DFT results

We ran r2SCAN+rVV10 on CdAg₂GeTeSe₃ (space group Cm) and found that its volume of the unit cell is 435.5 Å³ and its number of atoms in the cell is 16.
We ran PBEsol on TaTiYO₆ (space group P3̄1c) and found that its cell volume is 221.5 Å³ and its number of atoms in the cell is 18.
When Pb₃Cd₃S₅Se (space group P3m1) is calculated with PBEsol, the cell volume (Z = 1) is 352.2 Å³.
When PdMgTe (space group F4̄3m) is calculated with r2SCAN, the volume of the unit cell (Z = 4) is 257.0 Å³.
We ran r2SCAN on B2 AlPd (space group Pm3̄m) and found that its unit cell volume is 28.38 Å³ and its number of atoms in the cell is 2.
When Fe5PtNi4 (space group P4/mmm) is calculated with PBEsol, the cell volume (10 atoms) is 114.0 Å³.
When GeZrO₄ (space group P4̄m2) is calculated with vdW-DF-cx, the cell volume V (Z = 1) is 64.64 Å³ and the volume per atom is 10.77 Å³.
We ran r2SCAN on MoV₂GaO₆ (space group R3) and found that its unit cell volume (hexagonal axes) is 309.3 Å³ and its number of formula units Z is 3.
When ZrGa₂O₅ (space group P2₁/c) is calculated with r2SCAN, the unit-cell volume (64 atoms) is 669.4 Å³.
We ran r2SCAN on D019 Ir₃W (space group P6₃/mmc) and found that its unit cell volume (8 atoms) is 115.5 Å³.
We ran r2SCAN on β-VO₅P and found that its cell volume (28 atoms) is 333.5 Å³.
We ran PBE on Sn₂Tl₂S₅ (space group C2/c) and found that its unit cell volume is 1001 Å³, its number of atoms in the cell is 36 and its volume per atom is 27.80 Å³.
We ran PBEsol on Hg2Zn2S3Te (space group R3m) and found that its cell volume V (hexagonal axes) is 580.9 Å³, its number of atoms in the cell is 24 and its volume per atom is 24.21 Å³.
When VTlCs₂Se₄ (space group Fddd) is calculated with r2SCAN+rVV10, the cell volume (64 atoms) is 2426 Å³.
When Ni2Se (space group P4/nmm) is calculated with r2SCAN, the cell volume (6 atoms) is 77.64 Å³ and the volume per atom is 12.94 Å³.
We ran SevenNet-l3i5 (machine-learned potential) on ErZnPb (space group F-43m) (remark: not the ground state) and found that its volume of the unit cell is 293.3 Å³ and its number of formula units Z is 4.
When TiZrNTe2 (space group R3m) is calculated with PBE+D3(BJ), the conventional cell volume (hexagonal axes) is 289.6 Å³ and the number of atoms in the cell is 15.
We ran B3LYP on Cu15AuAl16Se24S8 (space group P1) and found that its volume of the unit cell is 1418 Å³ and its number of formula units Z is 1.
We ran r2SCAN on CdBeO2 (space group P41212) and found that its volume of the conventional unit cell (Z = 4) is 170.6 Å³ and its volume per atom is 10.66 Å³.
When TbBS₃ (space group Pna2₁) is calculated with r2SCAN, the unit cell volume (20 atoms) is 385.8 Å³.
When Al₇Ga₄Mg₃ (space group C2/m) is calculated with r2SCAN, the cell volume V (Z = 2) is 509.0 Å³.
We ran PBEsol on AlB2-type HfB₂ (space group P6/mmm) and found that its unit-cell volume is 29.32 Å³ and its number of formula units Z is 1.
When NiCo₃Ti₄ (space group Amm2) is calculated with HSE06, the cell volume V is 208.2 Å³ and the number of formula units Z is 2.
When La8CoIn2 (space group C2/m) is calculated with r2SCAN, the conventional cell volume (22 atoms) is 687.1 Å³ and the volume per atom is 31.23 Å³.
When GaIn4N5 (space group Imm2) is calculated with Hartree-Fock, the unit cell volume is 292.6 Å³ and the number of formula units Z is 2.
When 2H-WTe₂ is calculated with LDA, the conventional cell volume is 145.7 Å³ and the number of atoms in the cell is 6.
We ran optB88-vdW on Zn2SeTe (space group R3m) and found that its unit-cell volume (hexagonal axes) is 322.4 Å³ and its number of formula units Z is 3.
When Ta63VN64 (space group Fm-3m) is calculated with PBEsol, the unit-cell volume is 5366 Å³, the number of atoms in the cell is 512 and the volume per atom is 10.48 Å³.
We ran r2SCAN+rVV10 on TcIBr₃ (space group Cc) and found that its volume of the unit cell is 618.8 Å³ and its number of atoms in the cell is 20.
When SnSc₂YC (space group P4/mmm) is calculated with r2SCAN-L, the unit cell volume is 100.4 Å³ and the number of formula units Z is 1.
When Rh₃Lu₂Ge (space group R3̄m) is calculated with r2SCAN, the volume of the unit cell (hexagonal axes, 18 atoms) is 306.7 Å³.
When SiO2 (space group P6222) is calculated with r2SCAN, the volume of the conventional unit cell (Z = 3) is 122.8 Å³.